| Crystal | Space group | Functional | Formation energy per atom [eV atom⁻¹] |
|---|---|---|---|
| Li₂BeP₄O₁₂ | #114 | HSE06 hybrid DFT | -2.37 |
| ThMnNi₄ | #187 | r2SCAN meta-GGA | -0.31 |
| K₂GeBr₆ | #225 | r²SCAN+rVV10 | -1.21 |
| ScRh₂Sn₂ | #164 | r2SCAN meta-GGA | -0.75 |
| TiTaRu₂ | #187 | GGA-PBEsol | -0.12 |
| SrNdInO4 | Cmc21 | r2SCAN meta-GGA | -2.76 |
| TiMoCo₆ | #187 | GGA-PBEsol | -0.21 |
| Ga₂CS | #194 | PET-OMat-S (machine-learned potential) | 0.32 |
| Lu₂B₄O₈(C₂O₄) | #2 | r2SCAN meta-GGA | -2.58 |
| LaCuTeSe | #11 | r2SCAN meta-GGA | -1.35 |
| Mg6PtO8 | Cmmm | r2SCAN meta-GGA | -2.48 |
| RbRuO₃ | #221 | r²SCAN+rVV10 | -1.33 |
| Nb₂OCl₇ | #8 | r²SCAN+D4 | -1.76 |
| KCa2IO6 | P-31m | GGA-PBE | -1.74 |
| CsNi₃Sn₅ | #191 | r2SCAN meta-GGA | -0.21 |
| TiCu₄Be | #160 | r2SCAN meta-GGA | -0.10 |